{"compound": "hexagonal Mg2O3Zn", "space_group": "P-6m2", "method": "MACE-MPA-0 (machine-learned potential)", "unit cell volume [Å³]": 137.3, "number of atoms in the cell": 12}
{"compound": "c-BN", "method": "PET-OMAD-S (machine-learned potential)", "unit cell volume (Z = 4) [Å³]": 46.83}
{"compound": "trigonal MgO2Zn", "space_group": "P3m1", "method": "r²SCAN+rVV10", "unit cell volume [Å³]": 46.89, "number of formula units Z": 1}
{"compound": "tetragonal InO8V2Y", "space_group": "I-4", "method": "MACE-MPA-0 (machine-learned potential)", "unit cell volume (24 atoms) [Å³]": 286.2}
{"compound": "tetragonal GaRu4", "space_group": "I4/m", "method": "PBEsol", "unit cell volume [Å³]": 135.1, "number of formula units Z": 2, "volume per atom [Å³]": 13.51}
{"compound": "Hf4CrN5", "space_group": "R-3m", "method": "PBEsol", "unit cell volume (hexagonal axes, 30 atoms) [Å³]": 322.8, "volume per atom [Å³]": 10.76}
{"compound": "monoclinic BeO6P2", "space_group": "C2", "method": "r²SCAN", "unit cell volume [Å³]": 198.9, "number of atoms in the cell": 18, "volume per atom [Å³]": 11.05}
{"compound": "monoclinic O6Sr3W", "space_group": "C2/m", "method": "PBEsol", "unit cell volume (20 atoms) [Å³]": 294.9}
{"compound": "trigonal Al3ClGe3O12Tl4", "space_group": "P3", "method": "r²SCAN", "unit cell volume [Å³]": 823.9, "number of formula units Z": 2}
{"compound": "NiAs-type STi", "method": "r²SCAN", "unit cell volume [Å³]": 59.28, "number of atoms in the cell": 4, "volume per atom [Å³]": 14.82}
{"compound": "hexagonal GaZn5", "space_group": "P-6m2", "method": "SevenNet-l3i5 (machine-learned potential)", "unit cell volume (Z = 1) [Å³]": 96.04}
{"compound": "monoclinic O4TiW", "space_group": "P2_1/c", "method": "PBE", "unit cell volume [Å³]": 133.8, "number of atoms in the cell": 12, "volume per atom [Å³]": 11.15}
{"compound": "rhombohedral AgBaZn2", "space_group": "R3m", "method": "HSE06", "unit cell volume (hexagonal axes, 12 atoms) [Å³]": 319.9}
{"compound": "orthorhombic Al3Ca2GaZn4", "space_group": "C222", "method": "PET-OMAD-S (machine-learned potential)", "unit cell volume [Å³]": 370.8, "number of formula units Z": 2}
{"compound": "spinel CuS4V2", "method": "optB88-vdW", "unit cell volume [Å³]": 954.8, "number of formula units Z": 8}
{"compound": "monoclinic BiI5Sr4", "space_group": "C2/m", "method": "r²SCAN+rVV10", "unit cell volume [Å³]": 879.0, "number of formula units Z": 2, "volume per atom [Å³]": 43.95}
{"compound": "HgZn4S2Te3", "space_group": "R3m", "method": "PET-MAD-S 1.6 (machine-learned potential)", "unit cell volume (hexagonal axes) [Å³]": 781.1, "number of atoms in the cell": 30}
{"compound": "trigonal ReSe2Te2W", "space_group": "P3m1", "method": "rev-vdW-DF2", "unit cell volume (6 atoms) [Å³]": 135.9}
{"compound": "Fe3Pd13", "space_group": "Amm2", "method": "r²SCAN", "unit cell volume [Å³]": 465.9, "number of atoms in the cell": 32, "volume per atom [Å³]": 14.56}
{"compound": "hexagonal F10Gd3Rb", "space_group": "P6_3mc", "method": "r²SCAN", "unit cell volume (Z = 4) [Å³]": 819.3, "volume per atom [Å³]": 14.63}
{"compound": "monoclinic Ca4I5P", "space_group": "C2/m", "method": "PBEsol", "unit cell volume [Å³]": 688.0, "number of atoms in the cell": 20}
{"compound": "La5N4As", "space_group": "C2/m", "method": "PET-MAD-S 1.6 (machine-learned potential)", "unit cell volume [Å³]": 402.8, "number of atoms in the cell": 20, "volume per atom [Å³]": 20.14}
{"compound": "cubic CSc6Sn2", "space_group": "Fm-3m", "method": "PBEsol", "unit cell volume [Å³]": 718.9, "number of formula units Z": 4}
{"compound": "hexagonal AgCs3GaSb3Zn", "space_group": "P-6", "method": "r²SCAN+rVV10", "unit cell volume [Å³]": 326.6, "number of formula units Z": 1, "volume per atom [Å³]": 36.29}
{"compound": "stibnite S3Sb2", "method": "optB86b-vdW", "unit cell volume (20 atoms) [Å³]": 486.8}
{"compound": "Mg2AsN3", "space_group": "Cmc21", "method": "MACE-MPA-0 (machine-learned potential)", "unit cell volume (Z = 4) [Å³]": 299.0, "volume per atom [Å³]": 12.46}
{"compound": "triclinic As2BaCa8P4", "space_group": "P1", "method": "PBEsol", "unit cell volume [Å³]": 416.1, "number of atoms in the cell": 15}
{"compound": "Cu3Ag", "space_group": "I4/mmm", "method": "HSE06", "unit cell volume [Å³]": 108.0, "number of formula units Z": 2}
{"compound": "rhombohedral Fe2MoO6", "space_group": "R3m", "method": "HSE06", "unit cell volume (hexagonal axes, Z = 6) [Å³]": 738.2}
{"compound": "V2OH4", "space_group": "C2/m", "method": "PET-OMat-S (machine-learned potential)", "unit cell volume [Å³]": 117.5, "number of formula units Z": 2, "volume per atom [Å³]": 8.392}
{"compound": "cubic Au2CuIn", "space_group": "Fm-3m", "method": "PET-MAD-S 1.6 (machine-learned potential)", "unit cell volume [Å³]": 271.0, "number of atoms in the cell": 16}
{"compound": "tetragonal FeNdTe3", "space_group": "P4/nmm", "method": "r²SCAN+rVV10", "unit cell volume [Å³]": 288.0, "number of formula units Z": 2}